compound & symmetry & method & result & lab value \\
\hline
SrYCuTe3 & Cmcm & HSE06 + SOC & undoped conductivity σ divided by scattering time τ at 600 K 0.00026 ×10¹⁸ per Ω m s; undoped conductivity σ divided by scattering time τ at 900 K 0.011 ×10¹⁸ per Ω m s & - \\
orthorhombic Na$_{2}$TeO$_{4}$ & Pbcn, no. 60 & r2SCAN meta-GGA & density ρ 4.34 g cm⁻³; ΔE vs. competing phases -22 meV atom⁻¹; cohesion energy 3.81 eV/atom & density 4.28 g/cm³ (orthorhombic, measured density) \\